K2SnCl2I4 (C2/m) / GGA-PBEsol / cell volume V: 650.6 Å³ / number of formula units Z: 2
SnSi15F64 (P-43m) / rev-vdW-DF2 / cell volume V: 1287 Å³ / number of formula units Z: 1
K2RbBiCl6 (Fm-3m) / GGA-PBE / cell volume V: 1562 Å³ / number of atoms in the cell: 40 / volume per atom: 39.04 Å³
AgIn2AsSe2 (I-4m2) / r²SCAN / cell volume V: 339.0 Å³ / number of formula units Z: 2
CuF3 (P6322) / r²SCAN / cell volume V (8 atoms): 83.60 Å³
barium titanium selenide (BaTiSe3) (I4/mcm) / GGA-PBEsol / cell volume V: 493.8 Å³ / number of formula units Z: 4 / volume per atom: 24.69 Å³
iridium(IV) selenide (IrSe2) (Pnma) / PBE0 / cell volume V: 467.8 Å³ / number of formula units Z: 8
Lu2AsBi (R-3m) / optB88-vdW / cell volume V (hexagonal axes, Z = 3): 315.5 Å³
YPt2Ga2 (I4/mmm) / GGA-PBE / cell volume V (10 atoms): 184.0 Å³ / volume per atom: 18.40 Å³
CaInGeH (P3m1) / DFT-LDA / cell volume V (Z = 1): 74.93 Å³
WSeS (Pnma) / r2SCAN+rVV10 / cell volume V: 234.5 Å³ / number of formula units Z: 4
VFe2Pt3 (P4/mmm) / SevenNet-0 (machine-learned potential) / cell volume V (6 atoms): 82.86 Å³ / volume per atom: 13.81 Å³
Cu5As2 (Ibam) / r2SCAN+rVV10 / cell volume V: 371.0 Å³ / number of atoms in the cell: 28 / volume per atom: 13.25 Å³
ZrPtBe (Pnma) / r²SCAN / cell volume V: 181.3 Å³ / number of atoms in the cell: 12
CdHg4S4Te (R3m) / Stillinger-Weber (force field) / cell volume V (hexagonal axes): 795.2 Å³ / number of formula units Z: 3
NiO (Fm-3m) / GGA-PBEsol (remark: not the ground state) / cell volume V: 69.55 Å³ / number of formula units Z: 4 / volume per atom: 8.694 Å³